DFT results

Calculations on RbYTe2O8 in C2/c with r2SCAN yield an effective mass of electrons of 0.54 mₑ.
With r2SCAN, we obtain for RbK2RuO4 in I-4 an effective mass of electrons of 6.30 mₑ.
With r²SCAN+rVV10, we obtain for CsBeScSe3 in Cmcm an effective mass of electrons of 0.85 mₑ.
Calculations on CuCd2GaS4 in I-42m (-0.5% uniaxial strain along [001]) with HSE06 yield an effective mass of electrons of 0.18 mₑ.
With r²SCAN+U, we obtain for Li2Ni3TeO8 in C2/m an effective mass of electrons of 3.00 mₑ.
Calculations on C4H20N4O6P2Zn in P2_1/c with r²SCAN+rVV10 yield an effective mass of electrons of 1.10 mₑ.
Calculations on HfZr2S2Se4 in P3m1 with LAK yield an effective mass of electrons of 0.59 mₑ.
With r²SCAN+U, we obtain for MgNiO3 in Pnma an effective mass of electrons of 1.00 mₑ.
Calculations on magnesium gallium sulfide in I-4 with r2SCAN yield an effective mass of electrons of 0.31 mₑ.
With r²SCAN+rVV10, we obtain for C6HF3N4 in P212121 an effective mass of electrons of 9.80 mₑ.
With r2SCAN, we obtain for SrBi4Si3O13 in P6_3 an effective mass of electrons of 2.20 mₑ.
Calculations on Mg2Cd3SSe4 in R3m with r2SCAN yield an effective mass of electrons of 0.15 mₑ.
Calculations on K2Th2S5 in Cmce with r²SCAN+rVV10 yield an effective mass of electrons of 0.81 mₑ.
Calculations on C10H18CaCl2N2O4 in P2_1/c with r²SCAN+rVV10 yield an effective mass of electrons of 8.50 mₑ.
With r²SCAN+rVV10, we obtain for WNCl3 in P-1 an effective mass of electrons of 5.70 mₑ.
Calculations on Pb2LaTaO6 in R-3 with PBEsol yield an effective mass of electrons of 0.46 mₑ.
With mBJ, we obtain for CsHgTlCl6 in P312 (+3% uniaxial strain along [11-20]) an effective mass of electrons of 2.42 mₑ.
Calculations on BaHo2O4 in Pnma with r2SCAN yield an effective mass of electrons of 0.63 mₑ.
Calculations on AlAsO4 in Cmmm with PBEsol yield an effective mass of electrons of 0.28 mₑ.
With r2SCAN, we obtain for Rb2W3O9(TeO3) in P31c an effective mass of electrons of 3.80 mₑ.
Calculations on LiSr2AtO6 in C2/m with r2SCAN yield an effective mass of electrons of 0.82 mₑ.
With r2SCAN, we obtain for Pb2SnF8 in C2/m an effective mass of electrons of 0.99 mₑ.
Calculations on BeCdSe2 in Pmn2_1 with r2SCAN yield an effective mass of electrons of 0.18 mₑ.
Calculations on Mg9Si5 in R-3c with r2SCAN yield an effective mass of electrons of 0.32 mₑ.